| Crystal | Space group | Functional | Hole polaron binding energy (Fröhlich model) [meV] | Binding energy E_b of the Frohlich electron polaron [meV] |
|---|---|---|---|---|
| calcite-type GaBO3 | R-3c | r²SCAN | 306 | 160 |
| SnO (tin monoxide) | Pmn2_1 | r²SCAN | 66 | 41 |
| chalcopyrite cadmium silicon phosphide | - | r²SCAN | 10 | 10 |
| anhydrite (CaSO4) | Cmcm | r²SCAN | 489 | 163 |
| corundum-type Mg4Ta2O9 | P-3c1 | r²SCAN | 406 | 247 |
| BaAuSeF | Cmme | r²SCAN | 49 | 47 |
| Mg2GeO4 | Fd-3m | r²SCAN | 334 | 124 |